DFT results

AmGeO in R-3m, rhombohedral by r2SCAN shifted to the HSE06 gap => refractive index at 589 nm (across c) 3.03, refractive index at 589 nm (along c) 3.50
Ca6Zn2N in Fm-3m by r2SCAN => log moment slope with log volume 0.04, hydrostatic bulk modulus 32.2 GPa
Ti6In2N in P-3m1, trigonal by r2SCAN => density of states within about 0.2 eV of the Fermi level 1.079 states/eV per atom
FeZr2S4 in Cm, monoclinic, T/K = 600 by r2SCAN => lattice thermal conductivity 5.3 W/(m K), isotopically pure lattice thermal conductivity 5.3 W/(m K), lattice thermal conductivity in 100 nm grains 3.4 W/(m K), lattice thermal diffusivity 2.6 mm²/s, isochoric heat capacity 2.02 MJ/(m³ K), heat capacity weighted anharmonic linewidth percent of frequency 2.3
Sc3Mg2Pd2 in C2/m, monoclinic by r2SCAN => bulk modulus 67 GPa
film of tetragonal ZrAl3(001) on orthorhombic PbCl2(100) by r2SCAN+rVV10 (remark: this method failed a lab check: work of separation) => work of separation 0.94 J/m²
Ti2PtNiCu2Al2 in P-4m2 by PBEsol => shear modulus (Hill average) 54.63 GPa, Young's modulus (Hill average) 148.2 GPa, elastic constant C11 276.7 GPa, elastic constant C12 74.46 GPa, elastic constant C13 161.8 GPa, elastic constant C33 199.4 GPa
film of cubic Ir(110) on cubic GaP(110) by r2SCAN+rVV10 (remark: this method failed a lab check: work of separation) => work of separation 3.79 J/m²